DFT results

Task: estimate the r2SCAN+rVV10, against HSE06's band edges result for a Na interstitial defect (Na_i) in orthorhombic GeAsSe [Pnna].
Answer: donor ionisation energy (E_C − E_D) 0.34 eV, acceptor ionization energy ΔE_A from the valence band edge 1.92 eV and deepest defect transition level, from the nearer of the VBM and CBM 0.34 eV